DFT results

Q: What does DFT-r2SCAN give for SrMgCu2 in No. 59?
A: The average Bader volume per Sr atom is 22.6 Å3, the average Bader volume per Mg atom is 11.0 Å3 and the average Bader volume per Cu atom is 29.1 Å3.